First-principles data

Compound & Space group & Theory & Remark & Energy of mixing from MnPt4Ni4 and MnPt4Co4 in the I4/mmm structure [meV/atom] \\
\hline
orthorhombic MnPt$_{4}$CoNi$_{3}$ & Imm2 & DFT-HSE06 & doubtful: it includes the strain energy of another functional's geometry & -18.55 \\